Simulation summary

| Crystal | Space group | Method | Elastic constant (C11) [GPa] | Elastic constant (C12) [GPa] | Elastic constant (C13) [GPa] | Elastic constant (C22) [GPa] | Elastic constant (C23) [GPa] | Elastic constant (C33) [GPa] |
|---|---|---|---|---|---|---|---|---|
| Fe2TaTe3 | P21/m | r²SCAN+rVV10 | 40.5 | 14.9 | 21.8 | 84.5 | 22.0 | 89.1 |